hexagonal V6NiBi2 (space group P-62m) by hybrid DFT (HSE06) → density of states within about 0.2 eV of the Fermi level 0.483 states/eV per atom
MgIr2In2 (space group Immm) by DFT (r2SCAN) → shear modulus 58.5 GPa, Young's modulus 154 GPa, Poisson ratio 0.32, density 11.7 g/cm³, hydrostatic bulk modulus 139 GPa, universal anisotropy index 0.20
triclinic HgGa2TeSe3 (space group P1) by r2SCAN+rVV10 → band centre from the valence band top (filled shells, Te 5s) -10.64 eV, electrons per atom (filled shells, Te 5p) 4.3, band centre from the valence band top (filled shells, Te 5p) -2.10 eV, electrons per atom (filled shells, Se 4p) 4.6, band centre from the valence band top (filled shells, Se 4p) -2.52 eV
cubic Ba2InSbO6 (space group Fm-3m) by DFT (r2SCAN) → electronic permittivity 4.26, ionic permittivity 13.9, refractive index 2.07, birefringence 0.000, reflectance below the gap 0.121, electronic polarisability 17.7 Å³ per formula unit
SiO2/Si(001):In_Si, interface site, abrupt model, 1.69×10¹⁴ per cm² by hybrid DFT (HSE06) (remark: includes band bending; an idealized interface; this method failed its lab check) → potential step from the dopant (rise of SiO2's bands against Si's) 0.16 eV
orthorhombic Y2BeO4 (space group Pnma), electrons in the conduction band by r2SCAN + spin-orbit coupling → Seebeck coefficient at 300 K (doping 1e+18 per cm³) -416 μV/K, Seebeck coefficient at 300 K (doping 1e+19 per cm³) -224 μV/K, Seebeck coefficient at 300 K (doping 1e+20 per cm³) -76 μV/K
rhombohedral Cd6HgS7 (space group R3m) by SG4 → theoretical smallest direct gap 0.596 eV
trigonal Sc2MgZr2 (space group P-3m1) by DFT (r2SCAN) → bulk modulus 64 GPa
C6H10Br2HgN2S4 (space group P-1) by r2SCAN+rVV10 → electrons per atom (filled shells, C 2p) 2.7, band centre from the valence band top (filled shells, C 2p) -5.21 eV, electrons per atom (filled shells, S 3p) 4.1, band centre from the valence band top (filled shells, S 3p) -2.32 eV, electrons per atom (filled shells, Br 4p) 5.6, band centre from the valence band top (filled shells, Br 4p) -0.87 eV
tetragonal MgCu2GeSe4 (space group I-42m), +1.5% uniaxial strain along [001] by DFT (r2SCAN) → volume 22.7 Å³/atom
tetragonal Li4Sr4Bi3Sb (space group I4mm) by GLLB-SC (remark: doubtful) → electron effective mass 0.52 m_e
FeSi-type PtAl, -1.6% uniaxial strain along [001] by MEAM (force field) → energy relative to the unstrained cell 3.414 meV/atom, uniaxial stress, positive in tension -4.825 GPa
Ti3CSe (space group Cmcm) by DFT (r2SCAN) → unscreened plasma energy of free electrons 2.47 eV, least unscreened plasma energy over polarisations 1.99 eV, lowest plasmon 20.53 eV, plasmonic quality −ε1/ε2 at 633 nm 0.11, sunlight absorbed by an opaque piece 43 %, daylight through a 10 nm film 30 %
triclinic C16H16O5S (space group P-1), hole trapped by its own lattice distortion by r2SCAN+rVV10 → trapping energy 0.25 eV, level above valence band 0.60 eV, distortion energy 0.35 eV
Bi4MnSe7 (space group C2/m) by r2SCAN+rVV10 → mean spins with what they induce (Mn) 5 μB
tetragonal FeCo2RhN (space group P4/mmm) by r2SCAN + spin-orbit coupling → spin magnetisation 1.60 T
L10 NiPt (space group P4/mmm), Cr substituting for Pt, 1 in 16 by DFT (r2SCAN) (remark: doubtful) → substitution energy 0.25 eV
orthorhombic MgMnZn6 (space group Amm2), (010) facet, 12.4 Å film by AM05 → work function 2.95 eV
L12 VPd3, +2.4% biaxial strain in the (111) plane, other dimensions held by r2SCAN+rVV10 (remark: not the ground state) → magnetic moment 0.37 μB/atom
I4/m Hf5Te4(110) on P-3m1 AgScSe2(10-14) by r2SCAN+rVV10 (remark: this method failed a lab check: work of separation) → work of separation 0.91 J/m²
tetragonal BaGaAlSe4 (space group P4/nbm) by PET-OMat-S (machine-learned potential) → elastic constant C44 12.72 GPa, highest zone-centre vibration of the computed cell 379.8 cm⁻¹, Poisson's ratio (Hill average) 0.274, longitudinal speed of sound in a polycrystal 3.208 km/s, transverse speed of sound in a polycrystal 1.789 km/s, elastic Debye temperature 190.3 K
MnScO3 (space group P63cm) by r2SCAN+U → electron density of states mass 1.1 m_e, effective density of conduction states at 300 K 2.8e+19 per cm³, distance to the next conduction band of its spin 0.00 eV, distance to the conduction bottom of the other spin 0.59 eV, hole mass 5.2 m_e, hole density of states mass 4.7 m_e
ErCoO3 (space group Pnma) by r2SCAN+U → electron mass (along c) 0.99 m_e, electron mass (along a) 0.99 m_e, electron mass (along b) 17 m_e
monoclinic Ba3SrU2O9 (space group C2) by r2SCAN+U → shear modulus 44.2 GPa, Young's modulus 116 GPa, Poisson ratio 0.32, density 7.16 g/cm³, hydrostatic bulk modulus 104 GPa, universal anisotropy index 0.10